compound & symmetry & functional & result & lab value \\
\hline
iron(III) fluoride & #194 & r2SCAN+U & ρ 2.89 g/cm^3 & FeF3 (R-3c): density = 3.52 g/cm³ (293 K) \\
NbIr3 & #221 & PET-OMAD-S (machine-learned potential) & Hill-averaged shear modulus GH 191.2 GPa; modulus of elasticity (Hill average) 474.3 GPa; elastic stiffness c11 493.6 GPa; elastic stiffness c12 209.5 GPa; elastic stiffness c44 233.4 GPa; max. Γ phonon freq. (computed cell) 190.2 cm⁻¹ & - \\
LuCo4Ge2 & P42/mnm & r2SCAN meta-GGA & ρ 9.58 g/cm^3; formation energy with respect to competing phases 62 meV per atom; E_coh per atom 4.72 eV/atom; DOS at EF 0.61 per eV per atom & - \\
HgZnSeS & #156 & DFT (PBEsol) & E_f -0.4 eV/atom & - \\
PdBi & #198 & DFT (PBE) & ρ 11.86 g/cm^3; formation energy with respect to competing phases 125 meV per atom; E_coh per atom 3.31 eV/atom; DOS at EF 0.23 per eV per atom & PdBi (sobolevskite, P63/mmc): density = 11.88 g/cm³ (X-ray density) \\
Ti2TaSb & Fm-3m & r2SCAN meta-GGA & ρ 9.48 g/cm^3; formation energy with respect to competing phases 187 meV per atom; E_coh per atom 5.19 eV/atom; DOS at EF 0.53 per eV per atom & - \\
IrAl3 & #194 & SevenNet-l3i5 (machine-learned potential) & volume per atom 16 Å3/atom & - \\
Si2O(SO4)3 & #167 & r2SCAN meta-GGA & volume per atom 16 Å3/atom & - \\